## CaLaAuCu in F-43m, cubic
SCAN results
DOS within ~0.2 eV of E$_F$: 0.656 states/eV per atom
mean magnitude of the group velocity on the Fermi surface: 5.067 10⁵ m/s

## trichromium silicide in Pm-3n, cubic, -3.6% biaxial strain in the (110) plane, other dimensions held
rSCAN results
DOS within ~0.2 eV of E$_F$: 0.596 states/eV per atom

## Sn$_3$Si$_6$C in Imm2, orthorhombic
WC results
remark: doubtful: the k-mesh, or the interpolation on it, may be too coarse
DOS within ~0.2 eV of E$_F$: 0.128 states/eV per atom

## Ti$_2$Te in P6$_3$/mmc, hexagonal
r2SCAN+rVV10 results
DOS within ~0.2 eV of E$_F$: 0.689 states/eV per atom